{"compound": "LaPt2Zn9", "space_group": "I4_1/amd", "method": "r2SCAN meta-GGA", "absorption of a small sphere in water (400 to 700 nm) [μm²/μm³]": 17, "absorption of a small sphere in water (700 to 1350 nm) [μm²/μm³]": 3.9}